Simulation summary

HSE06 predicts that a Se_Si center in monoclinic Ag2SiSe3 (P21/c) (remark: further charges may be stable) has an acceptor level (1−/0) above E_v of 1.02 eV, an acceptor level (1−/0) below E_c of 0.66 eV, a double acceptor level (2−/1−) above E_v of 1.05 eV and a double acceptor level (2−/1−) below E_c of 0.63 eV.
r2SCAN gives a Cu_i center in a-O66.67Zr16.67Si16.67 (mean over sites) (remark: the same calculation in HSE06 failed its lab check; a learned potential made the glass) a triple donor level (2+/3+) above E_v of -0.26 eV, a double donor level (1+/2+) above E_v of 1.13 eV, a donor level (0/1+) above E_v of 3.91 eV, an acceptor level (1−/0) above E_v of 3.64 eV and a transition level (1−/1+) above E_v of 3.78 eV.